Simulation summary

ScPd2Al3 in P6/mmm by r²SCAN => unit cell volume (Z = 1) 99.50 Å³, volume per atom 16.58 Å³
Pd3TeSe5 in P3m1, #156 by rVV10 => cell volume V (Z = 1) 196.3 Å³